First-principles data

Q: What does r²SCAN with the gap of HSE06, with independent particles give for HgCu2O4 (C2/m, no. 12)?
A: The film's extinction coefficient k at 248 nm is 1.45 and the film's refractive index n at 248 nm is 1.94.